Calculated properties

r²SCAN gives sulvanite-type Cu3TaS4 (space group P-43m) an electronic contribution to the dielectric constant from r2SCAN of 5.53.

r²SCAN predicts that Sn2(BF4)F3 (space group Pnma) has an electronic contribution to the dielectric constant from r2SCAN of 2.67.

r²SCAN predicts that MgAl2O4 (space group I-42d) has an electronic contribution to the dielectric constant from r2SCAN of 2.76. When MgAl2O4 (Fd-3m) is measured, the electronic permittivity is 2.95 (square of refractive index, labelled sodium D line).

r²SCAN predicts that SrZn2As2 (space group P-3m1) has an electronic contribution to the dielectric constant from r2SCAN of 10.78.

r²SCAN gives Mg2HgZnSe4 (space group I-42m) an electronic contribution to the dielectric constant from r2SCAN of 5.95.

r²SCAN predicts that PbTeO3 (space group P2_1/m) has an electronic contribution to the dielectric constant from r2SCAN of 5.03.

r²SCAN gives Be2Si2AsP3 (space group C2) an electronic contribution to the dielectric constant from r2SCAN of 8.95.